{"compound": "KY(SeO3)2 (001)", "space_group": "Pnma, No. 62", "system": "2 O termination above Se and Y, from the bulk band edges", "method": "HSE", "surface ionization potential (IP) [eV]": 7.00}
{"compound": "KBiF4", "space_group": "Pnma", "system": "(111) surface", "method": "r²SCAN", "surface ionization potential (IP) [eV]": 7.29}
{"compound": "kieserite-type ZnSeO4·H2O (010)", "system": "2 O termination above 2 H, from the bulk band edges", "method": "r²SCAN", "surface ionization potential (IP) [eV]": 8.87}
{"compound": "BaTiO3 (10-10)", "space_group": "P63/mmc, No. 194", "system": "half a layer of Ba2O2 termination above 2 O, from the bulk band edges", "method": "r²SCAN", "surface ionization potential (IP) [eV]": 4.35}
{"compound": "Sc4SeS5", "space_group": "C2/m", "system": "(001) surface, ending in half a plane of S over S and Sc, from the bulk band edges", "method": "r²SCAN", "surface ionization potential (IP) [eV]": 6.55}
{"compound": "BaCu4S3 (150)", "space_group": "Cmcm, No. 63", "system": "half a layer of Cu termination above BaS3, from the bulk band edges", "method": "r²SCAN", "surface ionization potential (IP) [eV]": 3.75}
{"compound": "Ca2Au2PSb (11-20)", "space_group": "P3m1, No. 156", "system": "slab thickness = 8.9 Å", "method": "r²SCAN", "surface ionization potential (IP) [eV]": 4.02}
{"compound": "CoTi2O2(PO4)2 (10-1)", "space_group": "P21/c, No. 14", "system": "O termination above O, O, half a layer of P, O, O and Ti, from the bulk band edges", "method": "HSE", "surface ionization potential (IP) [eV]": 9.55}
{"compound": "AlCrP2O2N4 (100)", "space_group": "P21/m, No. 11", "method": "r²SCAN", "surface ionization potential (IP) [eV]": 5.88}
{"compound": "Ag2PdF4 (301)", "space_group": "I4/mmm, No. 139", "system": "AgF2 termination above Pd, from the bulk band edges", "method": "HSE", "surface ionization potential (IP) [eV]": 7.34}
{"compound": "Mg3Sn2O7", "space_group": "Cmc21", "system": "(110) surface, ending in O over Mg, from the bulk band edges", "method": "HSE", "surface ionization potential (IP) [eV]": 8.07}
{"compound": "LiBiO3 (001)", "space_group": "C2/m, No. 12", "method": "r²SCAN", "surface ionization potential (IP) [eV]": 7.29}
{"compound": "zincospiroffite (Zn2Te3O8)", "system": "(111) slab, Te termination above ZnO3, from the bulk band edges", "method": "HSE", "surface ionization potential (IP) [eV]": 7.03}
{"compound": "MnCN2 (10-14)", "space_group": "R-3m, No. 166", "system": "N termination above MnC, from the bulk band edges", "method": "HSE", "surface ionization potential (IP) [eV]": 5.77}
{"compound": "Mg5Si2O8F2 (100)", "space_group": "P21/c, No. 14", "system": "Mg termination above F, from the bulk band edges", "method": "r²SCAN", "surface ionization potential (IP) [eV]": 6.47}
{"compound": "AgVP2O7", "space_group": "P21/c", "system": "(001) surface, ending in 2 O over P2O, 2 O and O, from the bulk band edges", "method": "HSE", "surface ionization potential (IP) [eV]": 9.89}
{"compound": "CdV2O6", "space_group": "Pbcn", "system": "(010) surface", "method": "r²SCAN", "surface ionization potential (IP) [eV]": 8.30}
{"compound": "MgCdSn2P4 (110)", "space_group": "I-4, No. 82", "system": "CdSnP2 termination above MgSnP2, from the bulk band edges", "method": "HSE", "surface ionization potential (IP) [eV]": 5.82}
{"compound": "LiCaGaN2 (010)", "space_group": "P21/c, No. 14", "system": "slab thickness = 13.8 Å", "method": "HSE", "surface ionization potential (IP) [eV]": 4.44}
{"compound": "AuIn5Te8", "space_group": "C2", "system": "(100) surface, ending in InTe2 over Te, from the bulk band edges", "method": "r2SCAN+rVV10", "surface ionization potential (IP) [eV]": 4.69}
{"compound": "Sr4O3F2 (0001)", "space_group": "R-3m, No. 166", "method": "r²SCAN", "surface ionization potential (IP) [eV]": 6.12}
{"compound": "Cs2SiS3", "space_group": "C2/m", "system": "(11-1) surface", "method": "r²SCAN", "surface ionization potential (IP) [eV]": 4.24}
{"compound": "Sr2NH (11-20)", "space_group": "R-3m, No. 166", "system": "slab thickness = 13.2 Å", "method": "r²SCAN", "surface ionization potential (IP) [eV]": 2.45}
{"compound": "Ge3SeS2 (100)", "space_group": "P21/m, No. 11", "system": "Ge termination above Se and GeS, from the bulk band edges", "method": "r2SCAN+rVV10", "surface ionization potential (IP) [eV]": 4.50}